Computed values

Within r2SCAN+rVV10, the rhombohedral Zn<sub>2</sub>GaCr<sub>3</sub>Te<sub>8</sub>(01-12) surface (space group No. 166) (outermost layer a half layer of Cr<sub>2</sub>Te<sub>4</sub>, subsurface Zn) is found to have an outer atoms move out from slab middle (Cr) of -0.22 Å.
Within r²SCAN, orthorhombic K<sub>2</sub>Ni<sub>3</sub>S<sub>4</sub> (space group No. 70) is found to have a distance to the next valence band of 0.00 eV.
Within r²SCAN, tetragonal In<sub>5</sub>N<sub>4</sub>As (space group No. 119) is found to have a volume of 18 Å³ per atom.
Within r²SCAN, tetragonal SrGa<sub>2</sub>Al<sub>6</sub> (space group No. 123) is found to have a states at the Fermi level per eV per atom of its element (Sr 4d) of 0.39, a states at the Fermi level per eV per atom of its element (Ga 4s) of 0.041, a states at the Fermi level per eV per atom of its element (Ga 4p) of 0.32 and a states at the Fermi level per eV per atom of its element (Al 3p) of 0.23.
Within r²SCAN, CaYPdCu (space group Amm2) is found to have a permittivity at 633 nm (ε1) of -5.8 and a permittivity at 633 nm (ε2) of 13.
Within r2SCAN+rVV10, UPdBa$_{2}$S$_{5}$ (space group Cmc2$_{1}$, orthorhombic) is found to have a band centre from the Fermi level (filled shells, U 5f) of -1.15 eV, an electrons per atom (filled shells, S 3p) of 4.8 and a band centre from the Fermi level (filled shells, S 3p) of -2.79 eV.
Within r²SCAN, orthorhombic Ca<sub>2</sub>RhIr<sub>4</sub>B<sub>4</sub> (space group No. 69) is found to have a plasma frequency of 3.36 eV, a rms Fermi velocity of 3.89 ×10⁵ m/s, a resistivity times mean free path of 19.5 ×10⁻¹⁶ Ω m², a lowest plasma frequency of 3.03 eV, a highest plasma frequency of 3.68 eV and a resistivity times mean free path along best axis of 17.2 ×10⁻¹⁶ Ω m².
The (Al<sub>Si</sub> + Mg<sub>Si</sub>) complex in alpha-quartz SiO<sub>2</sub> was studied in PBE0, where its binding energy (positive if they attract) (Al_Si(-1) + Mg_Si(-1) → Al_Si–Mg_Si(-2)) equals -0.28 eV.